DFT results

[r2SCAN+DMFT at 600 K with a fixed double counting, paramagnetic] AlReTi2 in Cmcm, double counting: fixed, bands: r2scan, kelvin: 600: DMFT bandgap Eg in the PM phase = 0.0 eV, correlation-induced mass enhancement calculated with DMFT = 1.11, γ per formula unit (DMFT) = 1.9 mJ/(mol K²), max. long-lived local moment mz (DMFT, PM phase) = 0.07 μ_B, largest unscreened (instantaneous) local moment along one axis within DMFT = 1.58 μ_B
[r²SCAN] V2Pd5Au5 in P-1: magnetic moment per atom = 0.00 μ_B/atom
[RPA, on RPBE's structures] PdCd in P4/mmm, (101) surface, sites: 1: E_ads(H) from the RPA = -0.22 eV
[r²SCAN] Al host with W solute at T = 600 K: solute misfit volume = -2.80 Å^3
[r2SCAN+rVV10 shifted to the HSE06 gap] GaInLi2Te4 in I-4: refractive index for 589 nm light polarised normal to the c axis = 2.87, index of refraction for c-polarized light (589 nm) = 2.92
[r2SCAN with HSE06 band edges] Na2PdO2 in Immm, Cl on O's site, in the growth that favours it most (remark: further charges may be stable): formation energy (charge +1, Fermi level at VBM) = 1.46 eV, formation energy (charge 0, Fermi level at VBM) = 3.28 eV
[r²SCAN] Cu2GeS3 in Imm2, +4.5% biaxial strain parallel to (100), zero out-of-plane strain: D(E) averaged from about 0.2 eV below to about 0.2 eV above EF = 0.068 states/eV per atom, mean biaxial stress (tension positive) = 6.966 GPa
[r2SCAN+rVV10] TlSbP2Se6 in P21: energy above the convex hull = 0.0 meV per atom, cohesive energy of the solid = 3.11 eV atom⁻¹, calculated density = 5.29 g/cm³, formation energy per atom including spin-orbit coupling = -0.243 eV atom⁻¹
[r²SCAN] Pt3Cd2O8 in R-3m: principal component of the electric field gradient at the cadmium site = -5.05 ×10²¹ V/m², Cd-site field-gradient asymmetry parameter = 0.00
[r2SCAN+rVV10] Na2ICl in R-3m: number of electrons in occupied 5p states per I atom = 5.7, centroid of the occupied I 5p PDOS (E_VBM = 0) = -1.20 eV, number of electrons in occupied 3p states per Cl atom = 5.8, centroid of the occupied Cl 3p PDOS (E_VBM = 0) = -2.70 eV
[r2SCAN+rVV10] W2TeSe3 in P-6m2: shear modulus G = 36.8 GPa, modulus of elasticity = 88.4 GPa, Poisson ratio = 0.20, calculated density = 9.29 g/cm³, bulk modulus under hydrostatic loading = 38.2 GPa, elastic anisotropy (universal index) = 3.9
[HISS] Pt7Rh2La3 in C2/m, neutral xenon at an interstitial site (Xe_{i}), supercell of 36 atoms: D(E) averaged from about 0.4 eV below to about 0.4 eV above EF = 0.445 states/eV per atom
[GGA-PBEsol] ScCs2FrF6 in I4/m (remark: doubtful: the cell and its end members may not have kept one structure): enthalpy of mixing ΔH_mix from the I4/m end members Fr3ScF6 and Cs3ScF6 = 7.279 meV per atom
[r2SCAN+rVV10] SnCdTl2Br6 in R3: energy above the convex hull = 58 meV per atom, cohesive energy of the solid = 2.75 eV atom⁻¹, calculated density = 5.54 g/cm³, formation energy per atom including spin-orbit coupling = -0.867 eV atom⁻¹
[HSE06 with spin–orbit coupling] SnSb2Te4 in R-3m: 300 K conductivity-to-relaxation-time ratio (undoped) = 0.042 ×10¹⁸ per Ω m s, 600 K conductivity-to-relaxation-time ratio (undoped) = 0.55 ×10¹⁸ per Ω m s, 900 K conductivity-to-relaxation-time ratio (undoped) = 2.1 ×10¹⁸ per Ω m s
[r²SCAN] RhPt9Zn2 in P4/mmm: maximum spin moment within an atomic sphere = 0.94 μ_B
[HSE] AlNiCu2S4 in C2: calculated band gap Eg = 0.25 eV
[r2SCAN+rVV10] CeTl2Se3 in C2/m: energy above the convex hull = 13 meV per atom, cohesive energy of the solid = 4.04 eV atom⁻¹, calculated density = 7.18 g/cm³, formation energy per atom including spin-orbit coupling = -1.134 eV atom⁻¹
[r²SCAN] Ba2AuSi in Cmcm: 400–700 nm absorption cross section per volume of a sphere in water in the small-particle limit = 24 μm²/μm³, 700–1350 nm absorption cross section per volume of a sphere in water in the small-particle limit = 10 μm²/μm³
[r²SCAN] Ca3B2N4 in Pnnm: centroid of the Ca-projected phonon DOS = 202 1/cm, centroid of the B-projected phonon DOS = 774 1/cm, centroid of the N-projected phonon DOS = 502 1/cm
[PET-OMat-S (machine-learned potential)] InMg2N(11-20) surface in R-3m, d_slab = 8.0 Å: surface energy per unit area = 1.07 J/m2
[r²SCAN] ZnCu2O4 in I41/a, at T = 300 K: ω at 50% κph accumulation = 63 1/cm, ω at 90% κph accumulation = 186 1/cm
[r²SCAN] Al3Au2RhZr2Hf in Amm2: interband ε2 at 0.5 eV = 40, interband ε2 at 0.75 eV = 31, interband ε2 at 1 eV = 30, interband ε2 at 1.25 eV = 30, interband ε2 at 1.5 eV = 28, interband ε2 at 2 eV = 19
[r²SCAN] Ga6InMg5 in Immm: principal component of the electric field gradient at the indium site = 4.58 ×10²¹ V/m², In-site field-gradient asymmetry parameter = 0.85, size of the In NMR quadrupolar coupling CQ = 85.5 MHz, highest In NQR frequency = 13.4 MHz
[r2SCAN+U] BaCoTe2O8 in C2/m: average net Bader charge per Ba atom = 1.71 e, average net Bader charge per Co atom = 1.50 e, average net Bader charge per Te atom = 3.15 e, average net Bader charge per O atom = -1.19 e
[HSE] α-Al2O3 in R-3c, pair made of silicon substituting for aluminum and zirconium substituting for aluminum (Si_{Al}–Zr_{Al}) (remark: some electrons of Si_Al–Zr_Al(-3) may be the host's own): ε(3-/2-) − Ev = 7.68 eV, Ec − ε(3-/2-) = 0.43 eV
[r2SCAN+U+rVV10] FeCl3 in P312 (remark: without LO-TO splitting): highest-frequency Γ mode without LO–TO splitting = 346 1/cm
[r2SCAN+rVV10] ZnCd2Te2Se in Cmc21: number of electrons in occupied 5p states per Te atom = 5.1, centroid of the occupied Te 5p PDOS (E_VBM = 0) = -1.99 eV, number of electrons in occupied 4p states per Se atom = 5.2, centroid of the occupied Se 4p PDOS (E_VBM = 0) = -2.63 eV
[r²SCAN] AuPd5Fe4 in P4/mmm: logarithmic derivative of the magnetic moment with respect to volume = 0.27, bulk modulus under hydrostatic loading = 174 GPa
[r²SCAN] Mg6IrAg5 in Immm: Fermi-level density of states = 0.31 per eV per atom
[r²SCAN] InPd2Ca5 in I4/mcm: stiffness matrix element C11 = 54.9 GPa, stiffness matrix element C12 = 35.3 GPa, stiffness matrix element C13 = 26.0 GPa, stiffness matrix element C33 = 55.5 GPa, stiffness matrix element C44 = 24.0 GPa, stiffness matrix element C66 = 28.6 GPa
[r²SCAN] Co2TiHfSb2 in Pm: effective mass of holes in the a direction = 1.2 mₑ, mh* along b = 1.4 mₑ, out-of-plane hole effective mass (⊥ ab) = 1.9 mₑ